Simulation summary

Ca2MgVO4 in Cmmm by PET-OMat-S (machine-learned potential) (remark: not the ground state) → bulk modulus 124 GPa
Ba2CoMoO6 in Fm-3m, at 300 K by r2SCAN+U → ω at 50% κph accumulation 73 cm^-1, ω at 90% κph accumulation 232 cm^-1
Tl2TeI2Br4 in I4/m by r2SCAN+rVV10 → magnitude of the I quadrupole coupling constant 820 MHz, highest I NQR frequency 246 MHz, principal EFG component Vzz at the Br site 36.1 ×10²¹ V/m², η of the EFG at Br 0.17, magnitude of the Br quadrupole coupling constant 269 MHz, highest Br NQR frequency 135 MHz
Cd2Hg2SSe3 in P3m1 by TASK → directionally averaged hole effective mass (harmonic mean) 0.228 m0
Ba2Sr4N3H3 in C2/m by r2SCAN → calculated Eg^dir 2.039 eV
WFe2Ni2 in C2/m by r2SCAN → first-neighbor distance r(Fe–Ni) 2.53 Å, first-neighbor distance r(W–Fe) 2.56 Å
Ag2Au5Zn5 in C2/m by r2SCAN → avg. Bader charge (Ag) 0.07 e, avg. Bader charge (Au) -0.55 e, avg. Bader charge (Zn) 0.52 e
FePd6Te in P4/mmm by r2SCAN → real dielectric function ε1(633 nm) -7.6, imaginary part of the dielectric function at 633 nm 31
neodymium chromate(V) (NdCrO4) in I4_1/amd by r2SCAN+U → formation energy from the elements -2.75 eV atom⁻¹
low quartz (silicon(IV) oxide), Zr_{Si}–K_{i} pair by HSE06 (remark: the host may rearrange around Zr_Si–K_i(-1); Zr_Si–K_i(-1) may not be converged) → spin magnetic moment in the -1 charge state 0 μB
La2GaN3 in C2/c, temp. 300 K by r2SCAN → single-grain lattice thermal conductivity κl (a axis, 100 nm grain) 2.0 W/(m K), phonon thermal conductivity in the b direction inside one 100 nm grain 1.9 W/(m K), intragrain lattice thermal conductivity along c for a grain size of 100 nm 2.2 W/(m K)
Mg2Cd2S3Se in Cm, (0 1 0) slab, 10.3 Å slab by sX-LDA → calculated E_gap 2.77 eV
SrRhO6I in P312 by PBEsol → conduction-band effective mass 1.12 m0
Lu2Te5O13 in P-1 by r2SCAN+D4 → net magnetization 0.00 μB per atom
FeCrO2F2 in Pmm2 by r2SCAN+U+rVV10 → mh* along b 1.3 m0, hole eff. mass (a direction) 11 m0
Ba2CdS3 in Pnma by r2SCAN+rVV10 → elastic stiffness constant C11 72.7 GPa, elastic stiffness constant C12 35.3 GPa, elastic stiffness constant C13 31.6 GPa, elastic stiffness constant C22 87.8 GPa, elastic stiffness constant C23 28.1 GPa, elastic stiffness constant C33 76.9 GPa